HfMoSn4 [I4/mcm] was studied in r2SCAN meta-GGA, where its reflectance at 450 nm equals 55 %, its reflectance at 550 nm equals 54 %, its reflectance at 633 nm equals 55 % and its reflectance at 650 nm equals 56 %. Ba2YInAg2S2Se4 [C2/m] ([100] axis strained uniaxially by +0.75%) was studied in HSE06 hybrid DFT, where its electron effective mass m* equals 0.24 mₑ.